Calculated properties

PBEsol+U+D3(BJ) run on triclinic CuLi₅O₄(100) surface (P-1), 13.2 Å film (remark: doubtful: it includes the strain energy of another functional's geometry) finished: specific surface energy = 1.21 J/m2
hybrid DFT (HSE06) run on HfPTe (Immm), (100) surface, 10.8 Å film (remark: doubtful: it includes the strain energy of another functional's geometry) finished: specific surface energy = 1.18 J/m2
DFT (r2SCAN) run on tetragonal AlAgSc₂(102) surface (P4/mmm) finished: specific surface energy = 1.27 J/m2
DFT (r2SCAN) run on TiPt5Ga (P4/mmm), (100) surface, ending in half a plane of TiPt2 over Pt3Ga finished: specific surface energy = 2.23 J/m2
r²SCAN+rVV10 run on monoclinic SiClF₃(011) surface (P2₁) finished: specific surface energy = 0.10 J/m2
r²SCAN+rVV10 run on monoclinic SnTeSe(20-1) surface (P2₁/m) finished: specific surface energy = 0.30 J/m2
DFT (r2SCAN) run on orthorhombic ScGdO₃(001) surface (Pnma) finished: specific surface energy = 1.51 J/m2
r²SCAN+rVV10 run on cubic BiAuPd₂(331) surface (Fm-3m) finished: specific surface energy = 1.18 J/m2
DFT (r2SCAN) run on GdAgSi (P-62m), (10-10) surface, ending in half a plane of GdAgSi over Ag finished: specific surface energy = 1.45 J/m2
DFT-LDA run on hexagonal Pd₃Ti(10-10) surface (P6₃/mmc) finished: specific surface energy = 2.14 J/m2
hybrid DFT (HSE06) run on orthorhombic SnCaBa(010) surface (Pnma), 10.5 Å film finished: specific surface energy = 0.65 J/m2
DFT (r2SCAN) run on double perovskite LuBa₂SbO₆(111) surface, terminated by half a plane of Lu over BaO₃ finished: specific surface energy = 1.73 J/m2